TiLi<sub>4</sub>S<sub>4</sub> [#63] by r2SCAN+rVV10 -> total moment μ<sub>tot</sub> 0.00 μB per formula unit
ErAsSe [#62] by vdW-DF3-opt2 (remark: 4f moments left out) -> magnetic moment 0.00 μB per formula unit
As1 Li2 Na1 O4 [Pmn2_1, #31] by r2SCAN meta-GGA -> total magnetic moment 0.00 μB/formula unit
K2FeGeTe4 [I-42m] by r2SCAN+rVV10 -> net moment per formula unit 4.0 μB